First-principles data

Crystal; Space group; Functional; Result
Hg2ZnSe2S; Cmc21; r²SCAN+rVV10; "unit cell volume 608.6 Å³; number of formula units Z 4"
TbPdZn; P-62m; r²SCAN; "unit cell volume 175.3 Å³; number of formula units Z 3; volume per atom 19.48 Å³"
AgF2; I4/mcm; r²SCAN+rVV10; "volume of the unit cell 324.2 Å³; number of atoms in the cell 24; volume per atom 13.51 Å³"
rhombohedral Ba₄Cu₃O₁₂Re; R3̄m; r²SCAN; "unit cell volume (hexagonal axes) 805.8 Å³; number of atoms in the cell 60"
hexagonal P₂PtZr₆; P6̄2m; r²SCAN; unit cell volume (9 atoms) 174.8 Å³
tetragonal MnNi₉Ta₂; P4/mmm; r²SCAN; "volume of the unit cell 141.4 Å³; number of atoms in the cell 12"
TlAuBi2; P4/mmm; PET-OMAD-S (machine-learned potential); "unit-cell volume 104.0 Å³; number of atoms in the cell 4"
cubic In₂IrRh; Fm3̄m; r²SCAN+rVV10; "cell volume 262.7 Å³; number of atoms in the cell 16"
monoclinic Hf₂ScZn₉; C2/m; SevenNet-0 (machine-learned potential); "unit cell volume (24 atoms) 395.5 Å³; volume per atom 16.48 Å³"
tetragonal In₂S₂Se; I4₁md; r²SCAN; "unit cell volume 625.1 Å³; number of formula units Z 4"
cubic UV₂; Fd3̄m; HISS; unit cell volume (Z = 8) 375.7 Å³
triclinic Hg₃I₂Sb₂; P1̄; HSE06+D3(BJ); "conventional cell volume 237.3 Å³; number of atoms in the cell 7"
tetragonal IrPtSn₄; P4/mmm; HSE; "unit cell volume 130.7 Å³; number of formula units Z 1"
tetragonal ordered In₀.₅Al₀.₅Te; I4/mcm; DFT-LDA; "volume of the conventional unit cell 456.8 Å³; number of atoms in the cell 16"
hexagonal AlC₂Cr₂Hf; P6₃/mmc; r²SCAN+rVV10; unit cell volume (12 atoms) 146.7 Å³
Ca2SnO4; Pbam; GGA-PBEsol; "unit-cell volume 180.8 Å³; number of formula units Z 2; volume per atom 12.91 Å³"